Computed values

At the PBE level, Na3Se4V [I-43m] shows a volume of the unit cell (Z = 2) of 404.5 Å³ and a volume per atom of 25.28 Å³.
At the r²SCAN+rVV10 level, ordered Ga0.5Al0.5N [Pmn21] shows a volume of the unit cell (8 atoms) of 86.72 Å³.
At the SevenNet-l3i5 (machine-learned potential) level, Al3Fe2Ru [P4/mmm] shows a volume of the unit cell of 73.56 Å³ and a number of formula units Z of 1.
At the PET-OMat-S (machine-learned potential) level, Sc2Ni2N3Br3 [P-6m2] shows a volume of the unit cell of 167.0 Å³, a number of formula units Z of 1 and a volume per atom of 16.70 Å³.
According to r2SCAN, GaKO4Ti [I-4] has a volume of the unit cell (14 atoms) of 250.7 Å³.
According to MACE-MPA-0 (machine-learned potential), Al2CFe2La2 [C2/m] (remark: doubtful: it relaxed to a cell whose proportions differ from the given one's by over 8%) has a volume of the unit cell of 259.1 Å³ and a number of formula units Z of 2.
At the r2SCAN level, RhZnZr6 [R-3] shows a volume of the unit cell (hexagonal axes) of 491.8 Å³ and a number of atoms in the cell of 24.
At the rev-vdW-DF2 level, Bi2Sb2Sc2Te9 [Cm] shows a volume of the unit cell (30 atoms) of 982.7 Å³ and a volume per atom of 32.76 Å³.